DFT results

Y4Ni3Ru (P4/mmm, #123)
functional: r²SCAN
ratio of absorption cross-section to particle volume for a small sphere suspended in water at wavelengths of 400 to 700 nm: 21 μm²/μm³
ratio of absorption cross-section to particle volume for a small sphere suspended in water at wavelengths of 700 to 1350 nm: 6.6 μm²/μm³

CoRhGa2 (Fm-3m, #225)
functional: r²SCAN
ratio of absorption cross-section to particle volume for a small sphere suspended in water at wavelengths of 400 to 700 nm: 19 μm²/μm³
ratio of absorption cross-section to particle volume for a small sphere suspended in water at wavelengths of 700 to 1350 nm: 5.5 μm²/μm³

C15 ZrZn2 (Fd-3m, #227)
functional: r²SCAN
ratio of absorption cross-section to particle volume for a small sphere suspended in water at wavelengths of 400 to 700 nm: 19 μm²/μm³
ratio of absorption cross-section to particle volume for a small sphere suspended in water at wavelengths of 700 to 1350 nm: 4.8 μm²/μm³

Pd6CuBi (P4/mmm, #123)
functional: r²SCAN
ratio of absorption cross-section to particle volume for a small sphere suspended in water at wavelengths of 400 to 700 nm: 14 μm²/μm³
ratio of absorption cross-section to particle volume for a small sphere suspended in water at wavelengths of 700 to 1350 nm: 4.1 μm²/μm³

Hf2Ru5GaSi2 (P4/mbm)
functional: r²SCAN
ratio of absorption cross-section to particle volume for a small sphere suspended in water at wavelengths of 400 to 700 nm: 8.9 μm²/μm³
ratio of absorption cross-section to particle volume for a small sphere suspended in water at wavelengths of 700 to 1350 nm: 3.0 μm²/μm³

Sr2IrZn6 (P-3m1, #164)
functional: r²SCAN
ratio of absorption cross-section to particle volume for a small sphere suspended in water at wavelengths of 400 to 700 nm: 18 μm²/μm³
ratio of absorption cross-section to particle volume for a small sphere suspended in water at wavelengths of 700 to 1350 nm: 5.0 μm²/μm³

Ca3Co4P4 (I-43m, #217)
functional: r²SCAN
ratio of absorption cross-section to particle volume for a small sphere suspended in water at wavelengths of 400 to 700 nm: 19 μm²/μm³
ratio of absorption cross-section to particle volume for a small sphere suspended in water at wavelengths of 700 to 1350 nm: 4.6 μm²/μm³

ScAg2Au (Pmmn, #59)
functional: r²SCAN
ratio of absorption cross-section to particle volume for a small sphere suspended in water at wavelengths of 400 to 700 nm: 21 μm²/μm³
ratio of absorption cross-section to particle volume for a small sphere suspended in water at wavelengths of 700 to 1350 nm: 6.8 μm²/μm³

La2RhSe (Cmcm, #63)
functional: r2SCAN+rVV10
ratio of absorption cross-section to particle volume for a small sphere suspended in water at wavelengths of 400 to 700 nm: 17 μm²/μm³
ratio of absorption cross-section to particle volume for a small sphere suspended in water at wavelengths of 700 to 1350 nm: 7.8 μm²/μm³

BaIrAuBi2 (P21/m)
functional: r2SCAN+rVV10
ratio of absorption cross-section to particle volume for a small sphere suspended in water at wavelengths of 400 to 700 nm: 20 μm²/μm³
ratio of absorption cross-section to particle volume for a small sphere suspended in water at wavelengths of 700 to 1350 nm: 7.4 μm²/μm³

Hf4InAlN2 (P-6m2)
functional: r²SCAN
ratio of absorption cross-section to particle volume for a small sphere suspended in water at wavelengths of 400 to 700 nm: 12 μm²/μm³
ratio of absorption cross-section to particle volume for a small sphere suspended in water at wavelengths of 700 to 1350 nm: 5.4 μm²/μm³

YCo2Ga3 (P6/mmm, #191)
functional: r²SCAN
ratio of absorption cross-section to particle volume for a small sphere suspended in water at wavelengths of 400 to 700 nm: 15 μm²/μm³
ratio of absorption cross-section to particle volume for a small sphere suspended in water at wavelengths of 700 to 1350 nm: 5.3 μm²/μm³